Calculated properties

At the r2SCAN meta-GGA level, orthorhombic B8 Ga1 Ni9 in Cmcm, no. 63 shows a states at the Fermi level of 0.45 per eV per atom.
At the r2SCAN meta-GGA level, orthorhombic Pd5 Rh1 Sc6 in Cmmm, no. 65 shows a states at the Fermi level of 0.59 per eV per atom.
According to r2SCAN meta-GGA, Y2Mn17C2 in P1 has a states at the Fermi level of 0.69 per eV per atom.
At the r2SCAN meta-GGA level, tetragonal Cr1 Pt12 Rh3 in P4/mmm, no. 123 shows a states at the Fermi level of 1.33 per eV per atom.
At the r2SCAN meta-GGA level, monoclinic Bi1 Ni1 Zr2 in P21/m, no. 11 shows a states at the Fermi level of 0.66 per eV per atom.
According to r2SCAN meta-GGA, Ti3Ni2Pd2As4 in Pm has a states at the Fermi level of 0.20 per eV per atom.
According to r²SCAN+U, triclinic Cu1 La4 Mn3 O12 in P-1, no. 2 has a states at the Fermi level of 0.070 per eV per atom.
According to r2SCAN meta-GGA, cubic perovskite SrTaO3 in Pm-3m, no. 221 has a states at the Fermi level of 0.22 per eV per atom.